r2SCAN+rVV10 gives the (0 0 1) face of CaBi2O4 [#12] a surface ionization energy of 5.83 eV.

r²SCAN predicts that the (1 0 0) face of LaAsS3 [#33] (S termination above S, from the bulk band edges) has a surface ionization energy of 5.60 eV.